At the LDA level, Mn2Ir (C2/m) shows a D(E) averaged from about 0.2 eV below to about 0.2 eV above E_F of 0.993 states/eV per atom.
According to r²SCAN, TiAu3Al2 (P63/mmc) has a V/N of 16.7 Å³/atom.
According to r²SCAN, LuNi4P2 (P4_2/mnm) has a ΔE_f of -0.86 eV atom⁻¹.
At the HSE06 level, Cs4LiMn3Br12 (Im-3m) shows a calculated bandgap E_g for a single spin orientation of 4.54 eV.
According to r2SCAN+rVV10, hexagonal NbSe2(0001) grown on tetragonal PbF4(001) has a minimum distance across the interface d_min of 2.87 angstrom and a dipole potential step across the interface of -2.57 eV.
According to r²SCAN, the (111) surface of Ba3PbMgUO9 (P4/nmm) (remark: may be polar) has a specific surface energy of 1.03 J m-2.
According to r2SCAN+SOC, Co4GaGe3 (R3) has a magnetic polarization J (spin only) of 0.36 T.
At the the RPA on formation and cohesion (on r2SCAN's orbitals) level, NaPtPb2 (Cmcm) shows an atomisation energy per atom within the random phase approximation (RPA) of 3.43 eV atom⁻¹ and a RPA formation energy of -0.29 eV atom⁻¹.